DFT results

According to DFT (PBEsol), BaTaIr6Si4 (P6/mmm) has a volume of the unit cell of 193.7 Å³ and a number of formula units Z of 1.
According to r2SCAN meta-GGA, Li24RuNb7O28 (P1) has a volume of the unit cell of 581.4 Å³ and a number of atoms in the cell of 60.
At the r2SCAN+D3 level, ilmenite-type magnesium titanate shows a volume of the unit cell (hexagonal axes) of 303.6 Å³ and a number of formula units Z of 6.
According to PET-OMat-S (machine-learned potential), TaNb2Si6 (C222, no. 21) has a volume of the unit cell of 265.7 Å³ and a number of formula units Z of 2.
At the r2SCAN+U+rVV10 level, CrSb2O7 (C2/c, no. 15) shows a volume of the unit cell (Z = 4) of 432.4 Å³.
According to DFT (PBE), Ga3NPAs (P3m1) has a volume of the unit cell (Z = 1) of 114.3 Å³.
According to DFT (PBE), Ga8P7Sb (Cm) has a volume of the unit cell of 699.7 Å³, a number of atoms in the cell of 32 and a volume per atom of 21.87 Å³.
According to r2SCAN meta-GGA, CaSc2O3 (Immm, no. 71) has a volume of the unit cell of 140.8 Å³, a number of atoms in the cell of 12 and a volume per atom of 11.73 Å³.
At the r2SCAN meta-GGA level, U2OsC2 (I4/mmm, no. 139) shows a volume of the unit cell (Z = 2) of 150.3 Å³.
At the DFT (PBEsol) level, CdGeN2 (P3m1) shows a volume of the unit cell of 53.65 Å³, a number of formula units Z of 1 and a volume per atom of 13.41 Å³.
According to r2SCAN meta-GGA, Zr2RuPdBi2 (I-42d, no. 122) has a volume of the unit cell of 535.0 Å³, a number of formula units Z of 4 and a volume per atom of 22.29 Å³.
At the r2SCAN+D3(BJ) level, silicon tetrafluoride (I-43m, no. 217) (remark: doubtful: two programs disagree under rVV10) shows a volume of the unit cell of 148.3 Å³ and a number of formula units Z of 2.